Simulation summary

At the DFT (r2SCAN) level, Al<sub>5</sub>Au<sub>3</sub>Y<sub>2</sub> [Cmc2<sub>1</sub>] shows an Y 4d projected DOS at the Fermi level (states/eV per Y atom) of 0.51, an Au 5d projected DOS at the Fermi level (states/eV per Au atom) of 0.052 and an Al 3p projected DOS at the Fermi level (states/eV per Al atom) of 0.23.

At the DFT (r2SCAN) level, NiAs-type BiNi shows a Ni 3d projected DOS at the Fermi level (states/eV per Ni atom) of 0.73, a Bi 6s projected DOS at the Fermi level (states/eV per Bi atom) of 0.068 and a Bi 6p projected DOS at the Fermi level (states/eV per Bi atom) of 0.39.

According to r²SCAN+U, CoCuIrO<sub>6</sub> [P-1] has a Cu 3d projected DOS at the Fermi level (states/eV per Cu atom) of 0.15, a Co 3d projected DOS at the Fermi level (states/eV per Co atom) of 0.38, an Ir 5d projected DOS at the Fermi level (states/eV per Ir atom) of 1.13 and an O 2p projected DOS at the Fermi level (states/eV per O atom) of 0.37.

At the DFT (r2SCAN) level, AlIrV<sub>6</sub> [Amm2] shows a V 3d projected DOS at the Fermi level (states/eV per V atom) of 0.45, an Ir 5d projected DOS at the Fermi level (states/eV per Ir atom) of 0.18 and an Al 3p projected DOS at the Fermi level (states/eV per Al atom) of 0.086.

According to DFT (r2SCAN), Cr3GeN [P-421m] has a Cr 3d projected DOS at the Fermi level (states/eV per Cr atom) of 0.59, a Ge 4s projected DOS at the Fermi level (states/eV per Ge atom) of 0.081, a Ge 4p projected DOS at the Fermi level (states/eV per Ge atom) of 0.30 and a N 2p projected DOS at the Fermi level (states/eV per N atom) of 0.060.

According to DFT (r2SCAN), In<sub>5</sub>Pd<sub>6</sub>Sn [Cmmm] has a Pd 4d projected DOS at the Fermi level (states/eV per Pd atom) of 0.20, an In 5s projected DOS at the Fermi level (states/eV per In atom) of 0.11, an In 5p projected DOS at the Fermi level (states/eV per In atom) of 0.27, a Sn 5s projected DOS at the Fermi level (states/eV per Sn atom) of 0.13 and a Sn 5p projected DOS at the Fermi level (states/eV per Sn atom) of 0.34.

According to DFT (r2SCAN), Ir<sub>2</sub>TiY [Fm-3m] has an Y 4d projected DOS at the Fermi level (states/eV per Y atom) of 0.23, a Ti 3d projected DOS at the Fermi level (states/eV per Ti atom) of 1.19 and an Ir 5d projected DOS at the Fermi level (states/eV per Ir atom) of 0.76.

According to DFT (r2SCAN), Ag<sub>3</sub>AlCa<sub>2</sub>Sn<sub>4</sub> [P-4m2] has a Ca 3d projected DOS at the Fermi level (states/eV per Ca atom) of 0.16, an Ag 4d projected DOS at the Fermi level (states/eV per Ag atom) of 0.046, an Al 3p projected DOS at the Fermi level (states/eV per Al atom) of 0.045, a Sn 5s projected DOS at the Fermi level (states/eV per Sn atom) of 0.044 and a Sn 5p projected DOS at the Fermi level (states/eV per Sn atom) of 0.30.